Simulation summary

When the S 2p core level of patronite VS4 (C2/c) (reference: 2H-TaS2, in space group 194) is calculated with r2SCAN, the binding energy with respect to the top of the valence band is 162.33 eV, the core-level shift (CLS) is 1.52 eV, the initial-state term of the binding energy shift ΔE$_B$ is 1.03 eV and the screening contribution to ΔE$_B$ is 0.49 eV. When the S 2p3/2 core level of CsCeZnS$_3$ (Cmcm, #63) is calculated with HSE06, the binding energy with respect to the top of the valence band is 159.84 eV. When the Se 3d core level of 1T-HfSe2 (P-3m1) (reference: 2H-NbSe2, in space group 194) is calculated with r2SCAN, the binding energy with respect to the top of the valence band is 53.31 eV, the core-level shift (CLS) is 0.21 eV, the initial-state term of the binding energy shift ΔE$_B$ is -0.44 eV and the screening contribution to ΔE$_B$ is 0.64 eV. When the Ga 2p core level of Ga$_2$GeO$_5$ (Pnnm, #58) (reference: gallium, in space group 64) is calculated with r2SCAN, the binding energy with respect to the top of the valence band is 1115.49 eV, the core-level shift (CLS) is -0.91 eV, the initial-state term of the binding energy shift ΔE$_B$ is -3.28 eV and the screening contribution to ΔE$_B$ is 2.37 eV.